Simulation summary

r2SCAN run on IrPuH3 (space group P-1) finished: energy above the convex hull = 0.0 meV/atom, E_coh = 4.03 eV per atom, mass density = 13.45 g/cm³, formation energy per atom including spin-orbit coupling = -0.546 eV per atom
r2SCAN run on AuNiSr2P2 (space group P-6m2) finished: bulk resistivity times mean free path along the axis where the product is largest = 938 ×10⁻¹⁶ Ω m²